Calculated properties

Calculations on CuCoRu2Nb4 (Amm2) with PBEsol yield a cell volume (Z = 2) of 238.1 Å³.